Simulation summary

r²SCAN gives Ni2Pt6Au in C2/m a max. atomic-sphere spin moment ms of 1.21 μB.